Within GGA-PBEsol, Cs₄LiNi₅S₈ (Pm) (near pair) is found to have a total magnetization of the cell of 1.954 μB, a largest atomic spin magnetic moment of 0.464 μB and a pairwise interaction energy ΔE_int (positive = repulsive) of 0.669 eV.